Mn2VO3(PO4) (Cm) was studied in r2SCAN+U, where its hole mass (at 14° from the normal to the ab plane) equals 1.6 m_e, its hole mass (along b) equals 2.3 m_e and its hole mass (at 14° from a) equals 4.5 m_e.

tetragonal Cd1 S4 Sn1 Tl2 (I-42m) was studied in r2SCAN+rVV10 shifted to the HSE06 gap, where its calculated onset above band gap equals 1.32 eV, its onset of direct absorption at 10 per μm equals 3.00 eV, its direct absorption at 589 nm equals 0.086 per μm and its efficiency of an ideal solar cell 0.5 μm thick by direct absorption equals 5.8 %.

Cu4Cd2HfSnS8 (Amm2) was studied in HSE, where its volume equals 21.5 Å³ per atom.

rhombohedral H1 S2 V1 (R3m) was studied in HSE06+D3(BJ), where its volume equals 12.1 Å³ per atom.